With DFT (r2SCAN), we obtain for tetragonal TaFePt6 (space group P4/mmm, tetragonal) a mean Bader effective charge QB of Ta of 1.87 e, a mean Bader effective charge QB of Fe of 1.01 e and a mean Bader effective charge QB of Pt of -0.48 e.
Calculations on a N-for-Se substitution (N_Se) in tetragonal MgCd2ZnSe4 (space group I-4, tetragonal) (in the growth environment that most promotes this defect) with r²SCAN+rVV10 with HSE06 band edges yield a formation energy in the +1 charge state with the Fermi level at the valence band maximum of 3.09 eV, a formation energy in the 0 charge state with the Fermi level at the valence band maximum of 3.18 eV and a formation energy in the -1 charge state with the Fermi level at the valence band maximum of 3.54 eV.
With DFT (r2SCAN), we obtain for tetragonal Sc2VGaN (space group P4/mmm, tetragonal) a DOS at the Fermi level of 0.47 per eV per atom.
With DFT (r2SCAN), we obtain for η-Mo3Co3C an average volume per atom of 12 Å³ per atom.
Calculations on monoclinic Rb2Ge2Se5 (space group C2/c, monoclinic) (start: r²SCAN) with GW (G₀W₀@r²SCAN) yield a computed energy band gap of 3.2 eV.
With BLYP, we obtain for cubic ScRhZn4 (space group F-43m, cubic) (-1.2% uniaxial strain parallel to [001]) a computed direct gap Eg,dir of 0.489 eV.
Calculations on orthorhombic LiZnVO4 (space group Imma, orthorhombic) with r²SCAN shifted to the HSE06 gap yield an E_onset (direct absorption, α = 1/μm) of 4.33 eV, a computed onset–gap separation (E_onset − E_gap) of 0.07 eV, an E_onset (direct absorption, α = 10/μm) of 4.67 eV, an absorption coefficient at 589 nm from direct transitions of 0.00 per μm and an ideal solar cell efficiency η (thickness L = 0.5 μm, direct absorption) of 0.0 %.
With r²SCAN with HSE06 band edges, we obtain for a S-for-P substitution (S_P) in orthorhombic InSiP3 (space group Pnma, orthorhombic) (Wyckoff 4c, x = 0.13, y = 0.25, z = 0.1) an ε(1+/0) − Ev of 0.49 eV and an Ec − ε(1+/0) of 0.01 eV.
With DFT (r2SCAN), we obtain for orthorhombic Ba2PN3 (space group Cmce, orthorhombic) a hole effective mass along the a axis of 0.68 m_0, a hole mass along the b-axis of 3.6 m_0 and a hole mass parallel to the c-axis of 16 m_0.
Calculations on the (100) surface of CaGa2O4 (space group P21/c) (ending in O over Ca, from the bulk band edges) with hybrid DFT (HSE06) yield a surface IP of 7.8 eV.
With DFT (r2SCAN), we obtain for Ru5RhAl6 (space group Cmmm) a C44 of 134 GPa, a C55 of 133 GPa and a C66 of 100 GPa.
Calculations on Ti8Fe6CoIr (space group I4/mmm) with PET-OMat-S (machine-learned potential) yield an average volume per atom of 13 Å³ per atom.
Calculations on cubic LiZrPdGa (space group P-43m, cubic) with DFT (PBEsol) yield a DOS near EF (about ±0.4 eV) of 0.278 states/eV per atom.
With DFT (r2SCAN), we obtain for tetragonal LaRu2Sn2B (space group P4/mmm, tetragonal) a mean Bader atomic volume of lanthanum of 22.6 Å³, a mean Bader atomic volume of ruthenium of 17.9 Å³, a mean Bader atomic volume of tin of 22.1 Å³ and a mean Bader atomic volume of boron of 10.0 Å³.
With r²SCAN+rVV10, we obtain for I4/mmm Ba4Sb2O(101) on Fm-3m BaTe(100) an interfacial work of separation of 0.539 J m-2, a shortest distance across the interface of 3.38 Å and an interfacial dipole shift of -0.738 eV.
Calculations on tetragonal PtPaSe (space group P4/nmm, tetragonal) with r²SCAN+rVV10 (remark: the magnetic order is undecided) yield a net spin moment of 0.2 μB/atom.